{"formula": "R3m MoS2(0001) on P63mc InN(11-20)", "xc": "r2SCAN+rVV10 with HSE06 band edges", "valence band offset (MoS2 relative to InN) [eV]": -0.0410, "conduction band offset (MoS2 relative to InN) [eV]": 0.685}
{"formula": "F-43m InSb (110)/P6_3mc CdSe (10-10) interface", "xc": "r2SCAN+rVV10 with HSE06 band edges", "valence band offset (InSb relative to CdSe) [eV]": 1.25, "conduction band offset (InSb relative to CdSe) [eV]": -0.11}
{"formula": "Fm-3m Rb2Te (110)/Pnma SrSnO3 (001) interface", "xc": "r2SCAN+rVV10 with HSE06 band edges", "valence band offset (Rb2Te relative to SrSnO3) [eV]": 2.09, "conduction band offset (Rb2Te relative to SrSnO3) [eV]": 1.04}
{"formula": "I4/mmm CaO2 (001)/Fm-3m CaSe (100) interface, coincidence cell 2", "xc": "r2SCAN+rVV10 with HSE06 band edges", "valence band offset (CaO2 relative to CaSe) [eV]": -1.54, "conduction band offset (CaO2 relative to CaSe) [eV]": 0.728}
{"formula": "Pa-3 MgTe2 (100)/P-42_1m BaS3 (001) interface", "xc": "r2SCAN+rVV10 with HSE06 band edges", "valence band offset (MgTe2 relative to BaS3) [eV]": 1.07, "conduction band offset (MgTe2 relative to BaS3) [eV]": 0.358}
{"formula": "Pnma SrCaSi (001)/Pnma YCuS2 (101) interface", "xc": "r2SCAN+rVV10 with HSE06 band edges", "valence band offset (SrCaSi relative to YCuS2) [eV]": 2.02, "conduction band offset (SrCaSi relative to YCuS2) [eV]": 0.21}
{"formula": "P4_32_12 ZnP2 (001)/Ima2 Ca2Al2O5 (010) interface", "xc": "r2SCAN+rVV10 with HSE06 band edges", "valence band offset (ZnP2 relative to Ca2Al2O5) [eV]": 1.88, "conduction band offset (ZnP2 relative to Ca2Al2O5) [eV]": -1.28}
{"formula": "P4_2/nmc HfO2 (001)/R-3 MgTiO3 (10-14) interface, coincidence cell 3", "xc": "r2SCAN+rVV10 with HSE06 band edges", "valence band offset (HfO2 relative to MgTiO3) [eV]": -0.382, "conduction band offset (HfO2 relative to MgTiO3) [eV]": 0.656}
{"formula": "R-3m CdCl2 (0001)/R-3m MgAl2Se4 (0001) interface", "xc": "r2SCAN+rVV10 with HSE06 band edges", "valence band offset (CdCl2 relative to MgAl2Se4) [eV]": -3.44, "conduction band offset (CdCl2 relative to MgAl2Se4) [eV]": -0.537}
{"formula": "Pm-3m CsCl (110)/F-43m ZnSe (110) interface", "xc": "r2SCAN+rVV10 with HSE06 band edges", "valence band offset (CsCl relative to ZnSe) [eV]": -0.637, "conduction band offset (CsCl relative to ZnSe) [eV]": 3.61}
{"formula": "Fd-3m Si (110)/P2_1/m ZrSe3 (001) interface", "xc": "r2SCAN+rVV10 with HSE06 band edges", "valence band offset (Si relative to ZrSe3) [eV]": 0.17, "conduction band offset (Si relative to ZrSe3) [eV]": 0.34}
{"formula": "Pm-3m CsPbBr3 (100)/P6_3mc AlN (10-10) interface", "xc": "r2SCAN+rVV10 with HSE06 band edges", "valence band offset (CsPbBr3 relative to AlN) [eV]": 1.67, "conduction band offset (CsPbBr3 relative to AlN) [eV]": -2.95}
{"formula": "P4_2/mnm MgF2 (100)/Pnma SnSe (100) interface", "xc": "r2SCAN+rVV10 with HSE06 band edges", "valence band offset (MgF2 relative to SnSe) [eV]": -6.94, "conduction band offset (MgF2 relative to SnSe) [eV]": 1.71}
{"formula": "F-43m YNiBi (110)/F-43m CdTe (110) interface", "xc": "r2SCAN+rVV10 with HSE06 band edges", "valence band offset (YNiBi relative to CdTe) [eV]": 1.41, "conduction band offset (YNiBi relative to CdTe) [eV]": 0.34}
{"formula": "Pnma Sr2Ge(001) on P2/c GdTaO4(001)", "xc": "r2SCAN+rVV10 with HSE06 band edges", "remark": "4f levels left out", "valence band offset (Sr2Ge relative to GdTaO4) [eV]": 5.09, "conduction band offset (Sr2Ge relative to GdTaO4) [eV]": 0.27}
{"formula": "I-42d CuAlTe2 (001)/P-4m2 InGaAs2 (001) [zincblende (100)] interface, coincidence cell 4", "xc": "r2SCAN+rVV10 with dielectric-dependent hybrid r2SCAN band edges", "remark": "not checked against measurements", "valence band offset (CuAlTe2 relative to InGaAs2) [eV]": 0.21, "conduction band offset (CuAlTe2 relative to InGaAs2) [eV]": 1.85}
{"formula": "P4_2/mnm GeO2 (100)/Pnma ScAlO3 (001) interface", "xc": "r2SCAN+rVV10 with HSE06 band edges", "valence band offset (GeO2 relative to ScAlO3) [eV]": 0.425, "conduction band offset (GeO2 relative to ScAlO3) [eV]": -2.36}
{"formula": "P-4m2 AlInAs2(100) [zincblende (110)] on P-4m2 InGaAs2(112) [zincblende (110)], fit 3", "xc": "r2SCAN+rVV10 with HSE06 band edges", "remark": "not checked against measurements", "valence band offset (AlInAs2 relative to InGaAs2) [eV]": -0.27, "conduction band offset (AlInAs2 relative to InGaAs2) [eV]": 0.57}
{"formula": "P213 OsSi(100) on P-3m1 BaMg2Sb2(10-11)", "xc": "r2SCAN+rVV10 with HSE06 band edges", "valence band offset (OsSi relative to BaMg2Sb2) [eV]": 0.29, "conduction band offset (OsSi relative to BaMg2Sb2) [eV]": -0.08}
{"formula": "P2/c YTaO4(001) on Fm-3m MgS(100)", "xc": "r2SCAN+rVV10 with HSE06 band edges", "valence band offset (YTaO4 relative to MgS) [eV]": -2.53, "conduction band offset (YTaO4 relative to MgS) [eV]": -0.737}
{"formula": "P-3m1 La2O3 (0001)/P2_1/c Ba3P14 (011) interface", "xc": "r2SCAN+rVV10 with HSE06 band edges", "valence band offset (La2O3 relative to Ba3P14) [eV]": -1.10, "conduction band offset (La2O3 relative to Ba3P14) [eV]": 1.74}
{"formula": "P2_1/m In6S7 (101)/P4mm PbTiO3 (100) interface", "xc": "r2SCAN+rVV10 with HSE06 band edges", "valence band offset (In6S7 relative to PbTiO3) [eV]": 1.64, "conduction band offset (In6S7 relative to PbTiO3) [eV]": -0.51}
{"formula": "I-42d AgAlTe2 (110)/I-42d CuInTe2 (110) interface, coincidence cell 3", "xc": "HSE06", "remark": "this method missed its lab check", "valence band offset (AgAlTe2 relative to CuInTe2) [eV]": -0.47, "conduction band offset (AgAlTe2 relative to CuInTe2) [eV]": 0.65}
{"formula": "P4_2/mnm GeO2 (110)/Ima2 Sr2In2O5 (100) interface", "xc": "r2SCAN+rVV10 with HSE06 band edges", "valence band offset (GeO2 relative to Sr2In2O5) [eV]": -3.10, "conduction band offset (GeO2 relative to Sr2In2O5) [eV]": -1.64}
{"formula": "F-43m NbRuSb (100)/I4/mcm SrS2 (001) interface", "xc": "r2SCAN+rVV10 with HSE06 band edges", "valence band offset (NbRuSb relative to SrS2) [eV]": -0.16, "conduction band offset (NbRuSb relative to SrS2) [eV]": -1.54}
{"formula": "Pna21 BiInO3(110) on Fm-3m MgS(100)", "xc": "r2SCAN+rVV10 with HSE06 band edges", "valence band offset (BiInO3 relative to MgS) [eV]": -1.01}
{"formula": "P-3m1 MgAl2C2 (0001)/I4/mmm SnF4 (001) interface", "xc": "r2SCAN+rVV10 with HSE06 band edges", "valence band offset (MgAl2C2 relative to SnF4) [eV]": 4.13, "conduction band offset (MgAl2C2 relative to SnF4) [eV]": 1.11}
{"formula": "R-3m CuAlO2 (01-12)/P-4m2 InGaAs2 (112) [zincblende (110)] interface", "xc": "r2SCAN+rVV10 with HSE06 band edges", "valence band offset (CuAlO2 relative to InGaAs2) [eV]": -1.40, "conduction band offset (CuAlO2 relative to InGaAs2) [eV]": 1.54}
{"formula": "P4/nmm BiOCl(001) on F-43m GaAs(110)", "xc": "r2SCAN+rVV10 with HSE06 band edges", "valence band offset (BiOCl relative to GaAs) [eV]": -3.00, "conduction band offset (BiOCl relative to GaAs) [eV]": -0.944}
{"formula": "Pnma GaO2H (100)/Pm-3m LaAlO3 (110) interface", "xc": "r2SCAN+rVV10 with HSE06 band edges", "valence band offset (GaO2H relative to LaAlO3) [eV]": -0.97, "conduction band offset (GaO2H relative to LaAlO3) [eV]": -0.32}
{"formula": "P4_2/nmc ZrO2 (001)/Ia-3 In2O3 (100) interface, coincidence cell 2", "xc": "r2SCAN+rVV10 with HSE06 band edges", "valence band offset (ZrO2 relative to In2O3) [eV]": -0.972, "conduction band offset (ZrO2 relative to In2O3) [eV]": 2.12}
{"formula": "P4_2/mnm GeO2 (110)/Pnma YCuS2 (100) interface", "xc": "r2SCAN+rVV10 with HSE06 band edges", "valence band offset (GeO2 relative to YCuS2) [eV]": -2.41, "conduction band offset (GeO2 relative to YCuS2) [eV]": -1.31}